Dy2O3 (P-3m1), Ca on Dy's site
functional: r2SCAN with HSE06 band edges
0–0 transition energy for electron capture starting from charge state 0: 5.00 eV
Franck–Condon relaxation energy on electron trapping by the 0 charge state: 1.03 eV
mean phonon energy E_ph for capture of an electron by the 0 charge state: 45 meV
lower-bound estimate of the Huang–Rhys parameter S for electron trapping in charge state 0: 22.8
classical CC-diagram barrier to nonradiative electron trapping by a defect of charge 0: 3.84 eV
peak emission energy E_em for electron capture at charge 0 (if radiative): 3.97 eV

Na2RbBO3 (Pmmn, orthorhombic), interstitial H atom (H_i)
functional: r2SCAN with HSE06 band edges
ZPL energy for hole capture by the 0 charge state: 2.90 eV
Franck-Condon shift d_FC for capture of a hole by a center of charge 0: 3.06 eV
⟨ħω⟩ (h⁺ capture, initial q = 0): 145 meV
classical barrier ΔE_b for non-radiative hole capture in the 0 charge state: 0.00 eV

chalcopyrite MgGeP2, Ge-on-P antisite (Ge_P)
functional: r2SCAN with HSE06 band edges
0–0 transition energy for electron capture starting from charge state 0: 1.07 eV
Franck–Condon relaxation energy on electron trapping by the 0 charge state: 0.25 eV
mean phonon energy E_ph for capture of an electron by the 0 charge state: 31 meV
lower-bound estimate of the Huang–Rhys parameter S for electron trapping in charge state 0: 7.9
classical CC-diagram barrier to nonradiative electron trapping by a defect of charge 0: 0.68 eV
peak emission energy E_em for electron capture at charge 0 (if radiative): 0.82 eV

Li2HfF6 (P-31m), O on F's site
functional: r2SCAN with HSE06 band edges
0–0 transition energy for electron capture starting from charge state 0: 5.46 eV
Franck–Condon relaxation energy on electron trapping by the 0 charge state: 1.99 eV
mean phonon energy E_ph for capture of an electron by the 0 charge state: 57 meV
lower-bound estimate of the Huang–Rhys parameter S for electron trapping in charge state 0: 34.9
peak emission energy E_em for electron capture at charge 0 (if radiative): 3.47 eV

weberite-type TaY3O7 (C222_1, orthorhombic), Ti on the Ta site (Ti_Ta)
functional: r2SCAN with HSE06 band edges
remark: further charges may be stable
0–0 transition energy for electron capture starting from charge state 0: 4.20 eV
Franck–Condon relaxation energy on electron trapping by the 0 charge state: 1.28 eV
mean phonon energy E_ph for capture of an electron by the 0 charge state: 53 meV
lower-bound estimate of the Huang–Rhys parameter S for electron trapping in charge state 0: 24.3
classical CC-diagram barrier to nonradiative electron trapping by a defect of charge 0: 1.67 eV
peak emission energy E_em for electron capture at charge 0 (if radiative): 2.92 eV

wurtzite ZnS (P6_3mc, hexagonal), Cu on the Zn site (Cu_Zn)
functional: r2SCAN with HSE06 band edges
remark: further charges may be stable
0–0 transition energy for electron capture starting from charge state 0: 1.94 eV
Franck–Condon relaxation energy on electron trapping by the 0 charge state: 0.23 eV
mean phonon energy E_ph for capture of an electron by the 0 charge state: 29 meV
lower-bound estimate of the Huang–Rhys parameter S for electron trapping in charge state 0: 8.0
classical CC-diagram barrier to nonradiative electron trapping by a defect of charge 0: 3.16 eV
peak emission energy E_em for electron capture at charge 0 (if radiative): 1.71 eV

3R delafossite CuYO2, Y vacancy defect (Vac_Y)
functional: r2SCAN with HSE06 band edges
remark: further charges may be stable
0–0 transition energy for electron capture starting from charge state -2: 2.43 eV
Franck–Condon relaxation energy on electron trapping by the -2 charge state: 0.60 eV
mean phonon energy E_ph for capture of an electron by the -2 charge state: 61 meV
lower-bound estimate of the Huang–Rhys parameter S for electron trapping in charge state -2: 9.8
classical CC-diagram barrier to nonradiative electron trapping by a defect of charge -2: 1.39 eV
peak emission energy E_em for electron capture at charge -2 (if radiative): 1.83 eV

NaSn2P3O12 (R-3c, rhombohedral), interstitial H atom (H_i)
functional: r2SCAN with HSE06 band edges
ZPL energy for hole capture by the -1 charge state: 3.46 eV
Franck-Condon shift d_FC for capture of a hole by a center of charge -1: 2.59 eV